Q: What does r²SCAN give for tetragonal CaScB12 (No. 123)?
A: The Vzz(Ca) is 0.08 ×10²¹ V/m², the asymmetry parameter of the electric field gradient at Ca is 0.00, the absolute value of the nuclear quadrupole coupling constant of calcium is 0.075 MHz, the highest Ca NQR frequency is 0.016 MHz, the Vzz(Sc) is 0.05 ×10²¹ V/m² and the asymmetry parameter of the electric field gradient at Sc is 0.00.

Q: What does GGA-PBEsol give for trigonal K2PtC6N6 (No. 162)?
A: The directionally averaged hole effective mass (harmonic mean) is 4.272 m_e, the G_VRH is 5.64 GPa, the VRH-averaged elastic modulus E is 15.11 GPa, the c11 is 19.61 GPa and the c12 is 11.77 GPa.

Q: What does HSE06+SOC give for electrons in KCuZrSe3 (Cmcm)?
A: The thermoelectric power (TEP) at 900 K with doping of 1e+18 per cubic centimetre is -483 μV K⁻¹, the thermoelectric power (TEP) at 900 K with doping of 1e+19 per cubic centimetre is -506 μV K⁻¹, the thermoelectric power (TEP) at 900 K with doping of 1e+20 per cubic centimetre is -311 μV K⁻¹ and the thermoelectric power (TEP) at 900 K with doping of 1e+21 per cubic centimetre is -112 μV K⁻¹.

Task: estimate the r²SCAN result for Ru2Pt (I4/mmm).
Answer: density of states at the Fermi energy including spin-orbit interaction 0.82 per eV per atom and binding energy per atom relative to free atoms (SOC included) 5.80 eV per atom

Q: What does GGA-PBEsol give for monoclinic Cs2Zn2SnTe4 (No. 12) (at the lattice parameters of Cs2Cd2SnTe4)?
A: The lowest ω_opt(Γ) (< 0 if imaginary) is 35.76 cm^-1.

Task: estimate the r²SCAN result for rhombohedral Sc3AgC (No. 167).
Answer: Vzz(Sc) -9.67 ×10²¹ V/m², asymmetry parameter of the electric field gradient at Sc 0.03, absolute value of the nuclear quadrupole coupling constant of scandium 51.5 MHz, highest Sc NQR frequency 11.0 MHz, Vzz(Ag) -6.39 ×10²¹ V/m² and asymmetry parameter of the electric field gradient at Ag 0.00

Task: estimate the HSE result for a statistically disordered mixed crystal of Cu0.35Ag0.65GaTe2 (No. 122).
Answer: bandgap calculated with spin–orbit coupling (SOC) 1.07 eV and calculated bowing constant of the band gap 0.21 eV

Q: What does r2SCAN+rVV10 with HSE06 band edges give for a Br-for-Se substitution in trigonal AgInP2Se6 (No. 163)?
A: The ZPL position for hole capture by a center of charge 0 is 0.88 eV, the dFC (hole capture, initial charge state 0) is 0.57 eV, the mean energy of the phonons coupled to hole capture by a centre of charge 0 is 9 meV, the Huang–Rhys factor (lower bound) for hole capture in the 0 charge state is 65.6 and the classical hole capture barrier (q = 0) is 0.04 eV.